Task: estimate the DFT (r2SCAN) result for MoCr2Ge (P42/mmc).
Answer: interband ε2 (3 eV) 21 and interband ε2 (5 eV) 11

Task: estimate the DFT (r2SCAN) result for tetragonal Ag2BiSc (P4/mmm).
Answer: interband ε2 (0.5 eV) 29, interband ε2 (0.75 eV) 26, interband ε2 (1 eV) 25, interband ε2 (1.25 eV) 26, interband ε2 (1.5 eV) 31 and interband ε2 (2 eV) 20